At the DFT (PBEsol) level, Mn4Fe2AlGa (space group Pmmm) (2 + 2 superlattice) shows a ΔE_f of -0.07 eV per atom.
According to DFT (r2SCAN), Cs2S2O6 (space group P63mc) has a DOS effective mass m_d* of the conduction band of 1.0 m0, a conduction band effective density of states N_c at 300 K of 2.7e+19 per cm³, an energy separation to the next conduction band of 0.00 eV, an effective mass of holes of 3.4 m0, a hole DOS mass m_dh of 4.1 m0 and an effective density of states for holes at T = 300 K of 2.1e+20 per cm³.
According to r2SCAN+rVV10, TlYGa2I6 (space group R3) has a ΔE_f of -0.87 eV per atom.
At the r2SCAN+rVV10 level, LiBaLaSe3 (space group Cmcm) shows a convex hull distance ΔE_hull of 0.0 meV atom⁻¹, a cohesive energy of 4.84 eV per atom and a mass per unit volume of 5.05 g/cm^3.